{"compound": "rhombohedral Ba2MgC6O6N6", "space_group": "#148", "system": "Ba-on-Mg antisite (Ba_Mg)", "method": "r2SCAN with HSE06 band edges", "no. of unpaired e⁻ (charge +1)": 1, "no. of unpaired e⁻ (charge 0)": 0.00}
{"compound": "P-6m2 TaN(10-11) on Cmc21 MoP2(111)", "method": "r2SCAN+rVV10", "work of separation (WoS) [J/m2]": 4.07, "minimum distance across the interface d_min [Å]": 2.49, "Φ(TaN) − Φ(MoP2) [eV]": -0.65}
{"compound": "Sr3Lu4O9", "space_group": "R32", "method": "DFT (r2SCAN)", "shear modulus [GPa]": 57, "elastic modulus (E) [GPa]": 150}
{"compound": "CaPtInGa", "space_group": "Cmc21", "method": "DFT (r2SCAN)", "formation energy per atom [eV atom⁻¹]": -0.82}
{"compound": "tetragonal Pd5SnGe", "space_group": "#123", "method": "optB88-vdW", "near-Fermi-level density of states (DOS, window half-width ≈ 0.2 eV) [states/eV per atom]": 0.183}
{"compound": "trigonal Sc4V2O9", "space_group": "#165", "method": "hybrid DFT (HSE06)", "calculated energy gap [eV]": 2.95}
{"compound": "orthorhombic TlMnVS3", "space_group": "#63", "method": "hybrid DFT (HSE06)", "calculated smallest direct gap [eV]": 1.40, "calculated Eg^SOC [eV]": 1.39}
{"compound": "InGa2F9", "space_group": "P321", "system": "electrons", "method": "HSE06 + spin-orbit coupling", "thermopower at 300 K for a doping level of 1e+18 cm⁻³ [μV K⁻¹]": -408, "thermopower at 300 K for a doping level of 1e+19 cm⁻³ [μV K⁻¹]": -217, "thermopower at 300 K for a doping level of 1e+20 cm⁻³ [μV K⁻¹]": -71}
{"compound": "Ti on InAlP2(110)", "method": "r2SCAN with HSE06 band edges", "remark": "this method failed a lab check: a barrier's change between two contacts on one III–V crystal; this method failed a lab check: a barrier's change between two nitrides or other such compounds on Si or Ge", "Ec − EF at the interface [eV]": 0.99, "EF − Ev at the interface [eV]": 1.24}
{"compound": "trigonal MoMn3Ge2C2", "space_group": "#156", "method": "DFT (r2SCAN)", "mean atomic volume [Å³ per atom]": 11.7}
{"compound": "B1 TiC(110) surface", "system": "TiC termination above TiC", "method": "DFT (r2SCAN)", "E_surf [J/m2]": 3.90, "expt.": "TiC (Fm-3m): mean surface energy 1.19 J/m² (polycrystal)"}
{"compound": "Sr3MgSb2O9", "space_group": "P-3m1", "method": "DFT (r2SCAN)", "remark": "has imaginary modes", "lowest phonon frequency ω_min (imaginary shown as negative) [cm⁻¹]": -137, "phonon cutoff frequency [cm⁻¹]": 814}
{"compound": "BiSb3Te4Br4", "space_group": "Cm", "method": "r2SCAN+D4", "calculated energy gap [eV]": 1.01}
{"compound": "triclinic C16H12O10", "space_group": "#2", "method": "r2SCAN+rVV10", "density of states effective mass for electrons [mₑ]": 11, "effective density of states for electrons at T = 300 K [cm⁻³]": 8.8e+20, "energy distance from the lowest conduction band to the next [eV]": 0.01, "hole effective mass [mₑ]": 6.9, "valence-band density-of-states effective mass [mₑ]": 5.9, "effective density of states in the valence band at 300 K [cm⁻³]": 3.6e+20}
{"compound": "rhombohedral Sc4Ag2InGa", "space_group": "#166", "method": "DFT (r2SCAN)", "remark": "metallic, and in good metals electrons carry most of the heat", "bulk/shear modulus ratio": 2.11, "compressional wave velocity [km s⁻¹]": 4.84, "shear-wave speed cs [km s⁻¹]": 2.60, "mean acoustic wave velocity [km s⁻¹]": 2.91, "Debye temp. [K]": 317, "minimum phonon thermal conductivity [W/mK]": 0.75}
{"compound": "orthorhombic LiP5", "space_group": "#33", "system": "valence-band holes", "method": "HSE06 + spin-orbit coupling", "thermopower at 900 K for a doping level of 1e+18 cm⁻³ [μV K⁻¹]": 705, "thermopower at 900 K for a doping level of 1e+19 cm⁻³ [μV K⁻¹]": 507, "thermopower at 900 K for a doping level of 1e+20 cm⁻³ [μV K⁻¹]": 311, "thermopower at 900 K for a doping level of 1e+21 cm⁻³ [μV K⁻¹]": 133}
{"compound": "rhombohedral BaCu2In", "space_group": "#166", "method": "PET-OMat-S (machine-learned potential)", "frequency of the lowest Γ-point optical mode (negative values denote imaginary frequencies) [cm⁻¹]": 46.06}
{"compound": "cubic Sc2AuCu", "space_group": "#225", "method": "hybrid DFT (HSE06)", "mean atomic volume [Å³ per atom]": 18.5}
{"compound": "triclinic C6H14ClGdN10O7", "space_group": "#2", "method": "r2SCAN+rVV10", "absolute value of the nuclear quadrupole coupling constant of chlorine [MHz]": 2.94, "highest-frequency Cl NQR line [MHz]": 1.60}
{"compound": "rhombohedral CaMgAu4Sn2", "space_group": "#166", "method": "DFT (r2SCAN)", "real relative permittivity (n² − k²) at 633 nm": -13, "ε″(633 nm)": 20}
{"compound": "C24H27N3O8SZn", "space_group": "P1", "method": "r2SCAN+rVV10", "elastic stiffness C24 [GPa]": -13.3, "elastic stiffness C25 [GPa]": 0.2, "elastic stiffness C26 [GPa]": -3.4, "elastic stiffness C34 [GPa]": -22.4, "elastic stiffness C35 [GPa]": 0.0, "elastic stiffness C36 [GPa]": -3.7}
{"compound": "MgNi5As2", "space_group": "Immm", "method": "DFT (r2SCAN)", "real relative permittivity (n² − k²) at 633 nm": -7.3, "ε″(633 nm)": 20}
{"compound": "monoclinic Ge2H8N2", "space_group": "#14", "system": "at a pressure of 2 GPa", "method": "G0W0+BSE", "lowest direct exciton binding energy [eV]": 0.573, "optical gap (lowest bright exciton) [eV]": 4.688, "n(589 nm) with excitonic effects": 1.904}
{"compound": "tetragonal Sr11Ir4O24", "space_group": "#88", "method": "DFT (r2SCAN)", "d ln M/d ln V": 0.12, "bulk modulus B [GPa]": 100}